Simulation summary

| compound | symmetry | case | functional | result |
|---|---|---|---|---|
| BiTh<sub>4</sub>Te<sub>3</sub> | P4/mmm, No. 123 | - | r²SCAN+rVV10 | calculated band-gap energy 0.00 eV |
| Pd4AlGe | Pmc21 | - | r2SCAN | small-sphere absorption in water over the 400–700 nm range 18 μm²/μm³; small-sphere absorption in water over the 700–1350 nm range 4.6 μm²/μm³ |
| UCuP<sub>2</sub> | I4/mmm, No. 139 | - | r2SCAN | plasma energy ħω_p 3.18 eV; rms Fermi velocity ⟨v_F²⟩^(1/2) 3.17 ×10⁵ m/s; bulk resistivity × electron mean free path 23.7 ×10⁻¹⁶ Ω m²; plasma frequency along the direction where it is lowest 1.27 eV; plasma frequency along the direction where it is highest 3.79 eV; ρλ along the most favorable axis 18.3 ×10⁻¹⁶ Ω m² |
| monoclinic BaBiO3 | C2/m | - | r2SCAN | barium electric field gradient (V<sub>zz</sub>) -6.17 ×10²¹ V/m²; η<sub>Q</sub>(Ba) 0.63; magnitude of the Ba quadrupole coupling constant 35.2 MHz; Ba NQR frequency ν<sub>NQR</sub> (highest line) 18.7 MHz |
| ZnGa<sub>26</sub>N<sub>27</sub> | F-43m, No. 216 | - | r2SCAN | V/N 11.4 Å^3/atom |
| CaAu<sub>3</sub> | Pmmn, No. 59 | - | r2SCAN | colour parameter L* 87; CIE a* -5; colour coordinate b* 15; C* value in CIELAB color space 16 |
| ordered Sc<sub>0.5</sub>Al<sub>0.5</sub>N | P4mm, No. 99 | neutral aluminum vacancy (site 2 of 3), 48-atom supercell, referenced to the pure elements | r2SCAN | formation energy E<sub>f</sub> 7.99 eV |
| BSi<sub>2</sub>As | I-42d, No. 122 | ε<sub>biax</sub> = +1.5% in the (001) plane | PBEsol+D3 | lowest zone-center optical phonon frequency (negative if imaginary) 146.8 cm^-1 |